| Compound | Space group | Theory | Remark | Result | expt. |
|---|---|---|---|---|---|
| VZr₂Se₅S | Cm, no. 8 | PBEsol+DMFT | - | γ_el 42.147 mJ/(mol K²) | - |
| calcite-type titanium borate (TiBO3) | - | r2SCAN, quasi-harmonic to first order, at constant pressure, with the electrons' part, if any | - | heat capacity at constant pressure at 300 K (r2SCAN) 79.0 J/(mol K) | - |
| V₃MoS₈ | Cm, no. 8 | r2SCAN+rVV10 | - | heat capacity C_v at 50 K 30 J/(mol K); heat capacity C_v at 100 K 106 J/(mol K); heat capacity C_v at 200 K 214 J/(mol K); heat capacity C_v at 298 K 254 J/(mol K); heat capacity C_v at 600 K 287 J/(mol K); heat capacity C_v at 1000 K 295 J/(mol K) | - |
| NbWRhIr | I4̄m2, no. 119 | DFT (r2SCAN) | - | hull distance 85 meV atom⁻¹; cohesive energy 7.11 eV per atom; density of states at the Fermi level 0.67 per eV per atom; γ_band 6.28 mJ/(mol K²); density 15.61 g/cm³; formation energy E_f calculated with spin–orbit coupling (SOC) -0.365 eV per atom | - |
| Ba₅Ca₄ | I4/mmm, no. 139 | DFT (r2SCAN) | - | hull distance 27 meV atom⁻¹; cohesive energy 2.03 eV per atom; density of states at the Fermi level 1.10 per eV per atom; γ_band 23.31 mJ/(mol K²); density 2.80 g/cm³ | - |
| HfVW₂ | F4̄3m, no. 216 | PBEsol+DMFT | - | γ_el 14.468 mJ/(mol K²) | - |
| MgZr2Nb | P4/mmm | DFT (r2SCAN) | - | hull distance 74 meV atom⁻¹; cohesive energy 4.82 eV per atom; density of states at the Fermi level 0.98 per eV per atom; γ_band 9.24 mJ/(mol K²); density 5.81 g/cm³ | - |
| PdRhF₆ | R3̄, no. 148 | DFT (r2SCAN) | - | vib. entropy (50 K) 13.6 J/(mol K); vib. entropy (100 K) 48.8 J/(mol K); vib. entropy (200 K) 122.4 J/(mol K); vib. entropy (298 K) 182.4 J/(mol K); vib. entropy (600 K) 308.0 J/(mol K); vib. entropy (1000 K) 406.4 J/(mol K) | - |
| Pd₃(AsO₄)₂ | P1̄, no. 2 | DFT (r2SCAN) | - | vib. entropy (50 K) 25 J/(mol K); vib. entropy (100 K) 77 J/(mol K); vib. entropy (200 K) 179 J/(mol K); vib. entropy (298 K) 265 J/(mol K); vib. entropy (600 K) 455 J/(mol K); vib. entropy (1000 K) 611 J/(mol K) | - |
| amorphous Sr₀.₄Al₀.₃Si₀.₃O₁.₄₅ | - | r2SCAN+rVV10 | a learned potential made the glass | S_vib(300 K) 2.26 k_B per atom; ZPE 81.1 meV atom⁻¹ | - |
| Lu4SiSe3 | I4/mmm | DFT (r2SCAN) | - | hull distance 0.0 meV atom⁻¹; cohesive energy 5.35 eV per atom; density of states at the Fermi level 0.30 per eV per atom; γ_band 5.60 mJ/(mol K²); density 8.93 g/cm³ | - |
| monoclinic GaAlO₃ | - | DFT (r2SCAN) | - | heat capacity C_v at 50 K 6.0 J/(mol K); heat capacity C_v at 100 K 24.5 J/(mol K); heat capacity C_v at 200 K 61.0 J/(mol K); heat capacity C_v at 298 K 85.0 J/(mol K); heat capacity C_v at 600 K 112.0 J/(mol K); heat capacity C_v at 1000 K 119.5 J/(mol K) | - |
| ScMnSi | P4/nmm, no. 129 | DFT (r2SCAN) | - | hull distance 33 meV atom⁻¹; cohesive energy 4.62 eV per atom; density of states at the Fermi level 0.69 per eV per atom; γ_band 4.89 mJ/(mol K²); density 4.24 g/cm³ | ScMnSi (Fe2P type, P-62m): density = 4.44 g/cm³ (X-ray density, X-ray diffraction) |
| amorphous B–N–H (37 at.% B, 32 at.% N and 31 at.% H, mass density 2.405 g cm⁻³) | - | r2SCAN+rVV10 | a learned potential made the glass; the glass is under strong stress | S_vib(300 K) 0.609 k_B per atom; ZPE 196 meV atom⁻¹ | - |
| Ca₂Pd₂Ga₃ | C2/m, no. 12 | DFT (r2SCAN) | - | hull distance 21 meV atom⁻¹; cohesive energy 3.70 eV per atom; density of states at the Fermi level 0.35 per eV per atom; γ_band 5.81 mJ/(mol K²); density 5.96 g/cm³ | - |
| Ba₆Zn₂Ga | Immm, no. 71 | DFT (r2SCAN) | - | hull distance 50 meV atom⁻¹; cohesive energy 2.16 eV per atom; density of states at the Fermi level 0.83 per eV per atom; γ_band 17.64 mJ/(mol K²); density 4.35 g/cm³ | - |
| Y₅PtAg₄ | P4/mmm, no. 123 | DFT (r2SCAN) | - | hull distance 15 meV atom⁻¹; cohesive energy 4.29 eV per atom; density of states at the Fermi level 0.60 per eV per atom; γ_band 14.1 mJ/(mol K²); density 7.65 g/cm³; formation energy E_f calculated with spin–orbit coupling (SOC) -0.514 eV per atom | - |
| Ga2BiSb | P-4m2 | PET-OMAD-S (machine-learned potential) | - | direction-averaged CLTE at 300 K 6.817 ppm/K; heat-capacity-weighted average of the mode Grüneisen parameters at 300 K 0.668; C_P(T = 300 K) 96.52 J/(mol K); entropy S at T = 298.15 K 171.60 J/(mol K) | - |
| Ba₂In₃Ga₄Al | P4̄m2, no. 115 | DFT (r2SCAN) | - | hull distance 37 meV atom⁻¹; cohesive energy 3.08 eV per atom; density of states at the Fermi level 0.25 per eV per atom; γ_band 6.0 mJ/(mol K²); density 6.05 g/cm³ | - |
| KV₂SbO₈ | Pnma, no. 62 | DFT (r2SCAN) | - | vib. entropy (50 K) 24 J/(mol K); vib. entropy (100 K) 76 J/(mol K); vib. entropy (200 K) 174 J/(mol K); vib. entropy (298 K) 254 J/(mol K); vib. entropy (600 K) 427 J/(mol K); vib. entropy (1000 K) 570 J/(mol K) | - |
| RbV₂TeO₈ | P3̄, no. 147 | DFT (r2SCAN) | - | hull distance 66 meV atom⁻¹; cohesive energy 4.96 eV per atom; density of states at the Fermi level 0.34 per eV per atom; γ_band 9.7 mJ/(mol K²); density 3.76 g/cm³; formation energy E_f calculated with spin–orbit coupling (SOC) -2.029 eV per atom | - |
| BaLa2Sc2O7 | P42/mnm | DFT (r2SCAN) | - | vib. entropy (50 K) 22 J/(mol K); vib. entropy (100 K) 77 J/(mol K); vib. entropy (200 K) 190 J/(mol K); vib. entropy (298 K) 282 J/(mol K); vib. entropy (600 K) 470 J/(mol K); vib. entropy (1000 K) 618 J/(mol K) | - |
| Mg₆Rh₂Pd | P3̄m1, no. 164 | DFT (r2SCAN) | - | hull distance 26 meV atom⁻¹; cohesive energy 3.24 eV per atom; density of states at the Fermi level 0.24 per eV per atom; γ_band 5.13 mJ/(mol K²); density 5.05 g/cm³ | - |
| amorphous Sb₅₉Se₃₅Sn₆ | - | r2SCAN+rVV10 | a learned potential made the glass | S_vib(300 K) 5.62 k_B per atom; ZPE 19.7 meV atom⁻¹ | - |